Calculated properties

* NdTaO4 (P2/c): DFT-r2SCAN (remark: without LO-TO splitting) maximum zone-center phonon frequency (no LO-TO splitting) 806 cm^-1
* Pt2SnS6 (C2/m, No. 12), platinum-site samarium: r²SCAN+rVV10 with HSE06 band edges (remark: further charges may be stable; 4f levels left out) acceptor ionization energy (−/0) 0.50 eV, E$_{CBM}$ - E(−/0) 1.43 eV
* brookite TiO2 (Pbca), -0.75% biaxial strain in the (001) plane: GFN1-xTB (tight binding) calculated min. direct gap 2.132 eV [lab value: unstrained TiO2 (brookite, Pbca): band gap 3.2 eV]
* Zr$_{2}$NiAs$_{2}$ (P6$_{3}$/mmc): DFT-r2SCAN shear modulus of elasticity 73.4 GPa, modulus of elasticity in tension 189 GPa, Poisson's ratio 0.29, crystal density 7.41 g/cm³, incompressibility K 144 GPa, A^U 0.40
* I4/mmm MoSi$_{2}$(001) on a Pmn2$_{1}$ Ag$_{3}$AsS$_{4}$(010) substrate: r²SCAN+rVV10 (remark: this method failed a lab check: work of separation) work of separation (WoS) 1.42 J/m^2
* Nb4Al3 (P6/mmm): DFT-HSE06 minimum optical phonon frequency ω$_{min}$ at the Γ point (imaginary modes negative) 112.0 cm^-1
* BaPdCuIn (R3m): DFT-r2SCAN width of the hyperbolic region 0.00 eV, average interband ε₂ between 800 and 2500 nm 18
* Zn$_{4}$Al$_{5}$ (I4/mmm): DFT-r2SCAN average Bader volume of Zn 16.2 Å³, average Bader volume of Al 14.7 Å³
* CdGeAsP (Cc), antimony replacing germanium (Sb$_{Ge}$): DD-RSH-CAM E(0/+) - E$_{VBM}$ 1.08 eV, donor ionization energy (0/+) 0.00 eV
* AcAgF$_{4}$ (P4/mmm): DFT-r2SCAN F 2p orbital occupancy per atom 5.5, fluorine 2p band centre (filled states only, valence band top at zero) -3.45 eV
* YBiAl$_{2}$O$_{6}$ (R3), (02-21) facet: DFT-r2SCAN surface energy σ 1.31 J/m^2
* Si3PH9 (P21/c): r²SCAN + SOC E$_{g}$ (r2SCAN+SOC) 4.45 eV
* Cu$_{2}$HgGeSeS$_{3}$ (Cm): r²SCAN + SOC (remark: The undoped crystal's own electrons and holes change the coefficient by 10 μV/K or more up to 10¹⁸ per cm³ at 300 K, up to 10¹⁹ at 600 K and up to 10²⁰ at 900 K, and the second set's often at heavier doping and lower temperature too. Those values, of which some even have their sign reversed, hang on the gap, and on giving electrons and holes the same relaxation time. r2SCAN usually makes a gap too narrow. HSE06 gives these bands a gap of 0.95 eV) undoped conductivity σ divided by scattering time τ at 300 K 0.023 ×10¹⁸ per Ω m s, undoped conductivity σ divided by scattering time τ at 600 K 0.48 ×10¹⁸ per Ω m s, undoped conductivity σ divided by scattering time τ at 900 K 1.6 ×10¹⁸ per Ω m s
* Tl$_{2}$O (thallium(I) oxide) (R-3m): r²SCAN+rVV10 bulk modulus B$_{0}$ 29 GPa
* PdCuGa$_{6}$ (C2/m): DFT-r2SCAN ΔH$_{f}$ -0.15 eV atom⁻¹
* SrAu$_{3}$In$_{3}$ (Pmmn): DFT-r2SCAN optical dielectric constant (real part, 633 nm) -13, imaginary relative permittivity (2nk) at 633 nm 14
* K$_{2}$FePuO$_{6}$ (Fm-3m): r²SCAN+U energy separation between the spin-up and spin-down valence band maxima 0.09 eV, fully spin-polarised energy range at the bottom of the conduction band 0.14 eV
* WMn$_{2}$B$_{4}$ (Immm), (010)-plane biaxial strain: +3%: DFT-PBEsol distance from tungsten to the furthest atom in its first coordination sphere 2.456 Å, strain perpendicular to the (010) plane -2.016 %
* Ti5IrZn4 (P4/mmm): DFT-r2SCAN ΔH$_{f}$ -0.37 eV atom⁻¹
* Ag$_{2}$AuF (P4/mmm): DFT-r2SCAN interband ε$_{2}$ at 0.5 eV 0.02, interband ε$_{2}$ at 0.75 eV 7.4, interband ε$_{2}$ at 1 eV 12, interband ε$_{2}$ at 1.25 eV 8.1, interband ε$_{2}$ at 1.5 eV 3.8, interband ε$_{2}$ at 2 eV 1.8
* SnReMoS6 (P3m1): DFT-HSE06 magnetization M 0.10 μ_B/atom
* Ag$_{2}$Pt$_{2}$O$_{7}$ (Fd-3m): DFT-r2SCAN optical dielectric constant (real part, 633 nm) -0.74, imaginary relative permittivity (2nk) at 633 nm 5.5
* K$_{3}$Mn$_{2}$Cl$_{2}$F$_{5}$ (I4/mmm): r²SCAN+U magnetization M 0.00 μ_B/atom
* RbMnF$_{4}$·H$_{2}$O (C2/c), (101) facet, outermost layer H (out of FH), subsurface Rb, F (out of FH) and O, from the bulk band edges: r²SCAN+U surface electron affinity 3.31 eV
* PrRuSi (P4/nmm): DFT-r2SCAN plasma frequency ω$_{p}$ 3.62 eV, root-mean-square Fermi velocity 4.02 ×10⁵ m/s, λ × ρ$_{0}$ 16.1 ×10⁻¹⁶ Ω m², minimum plasma frequency 3.39 eV, ħω_p (max) 4.03 eV, ρλ product along the best axis 12.8 ×10⁻¹⁶ Ω m²
* a-(Ta$_{2}$O$_{5}$)$_{0.673}$(Al$_{2}$O$_{3}$)$_{0.145}$(ZrO$_{2}$)$_{0.182}$: r²SCAN+rVV10 (remark: a learned potential made the glass) κ$_{min}$ (Cahill-Pohl, 300 K) 0.78 W/(m·K), κ$_{min}$ (Cahill-Pohl, high-T limit) 0.84 W/(m·K), longitudinal sound velocity 4.10 km/s, transverse speed of sound 2.30 km/s
* Hf2ZrC2 (R-3m): DFT-PBEsol ρ(300 K) 19.8 μΩ·cm
* monoclinic Ag2MnCO2F6(20-1) surface (No. 12): DFT-r2SCAN surface energy σ 0.23 J/m^2
* ordered Mg$_{0.5}$Cd$_{0.5}$O (Cm): DFT-r2SCAN (remark: signs depend on the cell's orientation) second-order nonlinear coefficient d$_{32}$ -10.7 pm/V, second-order nonlinear coefficient d$_{11}$ 8.75 pm/V, second-order nonlinear coefficient d$_{13}$ -4.07 pm/V, second-order nonlinear coefficient d$_{12}$ -3.01 pm/V, second-order nonlinear coefficient d$_{33}$ -2.99 pm/V, second-order nonlinear coefficient d$_{31}$ 0.57 pm/V
* TiPd3In2 (Cmmm): DFT-r2SCAN average Bader volume of Ti 9.9 Å³, average Bader volume of Pd 19.2 Å³, average Bader volume of In 17.1 Å³
* ordered In$_{0.5}$Ga$_{0.125}$Al$_{0.375}$As (I-4m2): PET-MAD-S 1.6+D3(BJ) (machine-learned potential) G$_{H}$ 31.58 GPa, polycrystalline Young's modulus (Hill) 81.26 GPa, elastic stiffness coefficient c$_{11}$ 112.4 GPa, elastic stiffness coefficient c$_{12}$ 28.29 GPa, elastic stiffness coefficient c$_{13}$ 49.85 GPa, elastic stiffness coefficient c$_{33}$ 90.82 GPa
* Nb2NiS4 (Pnnm): DFT-r2SCAN N_3d(E$_{F}$) of Ni in states/(eV·Ni atom) 0.070, N_4d(E$_{F}$) of Nb in states/(eV·Nb atom) 0.057, N_3p(E$_{F}$) of S in states/(eV·S atom) 0.012